Computed values

rutile TiO2 in P42/mnm / PBEsol / average high-frequency dielectric constant 7.957 / direction-averaged n(0) 2.821; vs expt.: electronic permittivity = 7 (rutile, single crystal, direction not clearly stated), refractive index = 2.72 (rutile)
B4PAsSb2 in I-42m / PBEsol (remark: doubtful) / average high-frequency dielectric constant 10.99 / average κ_L at 300 K 151.0 W/(m K) / in-plane (⊥ c) lattice thermal conductivity at 300 K 161.5 W/(m K) / c-axis lattice thermal conductivity at 300 K 129.9 W/(m K) / orientation-averaged phonon thermal conductivity at 300 K for isotopically pure material 170.5 W/(m K) / direction-averaged n(0) 3.315
Ca4 O1 S3 in Pm-3m / PBE / average high-frequency dielectric constant 4.872 / direction-averaged n(0) 2.207 / optical anisotropy Δn (n_e − n_o) 0.000
Li1 O1 Rb1 in P4/nmm / PBEsol (remark: doubtful) / average high-frequency dielectric constant 4.127 / mean coefficient of linear thermal expansion at T = 300 K 30.01 10⁻⁶/K / Gruneisen gamma at 300 K 0.151 / direction-averaged n(0) 2.031
ordered Na0.75Li1.25O in P-43m / PBEsol / average high-frequency dielectric constant 3.035 / direction-averaged n(0) 1.742 / optical anisotropy Δn (n_e − n_o) 0.000
As1 S3 Tl3 in R3m, -2% biaxial strain in the (11-20) plane / PBEsol (remark: doubtful) / average high-frequency dielectric constant 11.63 / direction-averaged n(0) 3.410
cubic CdS in F-43m, +4.5% biaxial strain in the (001) plane, other dimensions held / PBEsol (remark: doubtful) / average high-frequency dielectric constant 6.750 / direction-averaged n(0) 2.598; vs expt.: unstrained CdS (hawleyite, F-43m): refractive index = 2.5 (at 589 nm); unstrained CdS (zincblende, F-43m): electronic permittivity = 5.27
ordered AgAl0.5Ga0.5Te2 in I-4 / PBEsol (remark: doubtful) / average high-frequency dielectric constant 10.87 / direction-averaged n(0) 3.296
Al3 As2 Sb1 in I-4m2 / PBEsol (remark: doubtful) / average high-frequency dielectric constant 10.72 / average κ_L at 300 K 31.68 W/(m K) / in-plane (⊥ c) lattice thermal conductivity at 300 K 36.49 W/(m K) / orientation-averaged phonon thermal conductivity at 300 K for isotopically pure material 32.09 W/(m K) / direction-averaged n(0) 3.274
Ag1 O3 Ta1 in R-3c, +0.75% uniaxial strain along [0001] / PBEsol / average high-frequency dielectric constant 7.022 / direction-averaged n(0) 2.650
Mo1 S4 Sr1 in I41/a / PBEsol (remark: doubtful) / average high-frequency dielectric constant 7.586 / direction-averaged n(0) 2.754
K3LiBr4 in Pm-3m / PBEsol / average high-frequency dielectric constant 2.767 / direction-averaged n(0) 1.663 / optical anisotropy Δn (n_e − n_o) 0.000